Q: What does GGA-PBE give for Fe2NiGa (P42/mmc, No. 131)?
A: The ΔE_f is -0.17 eV per atom.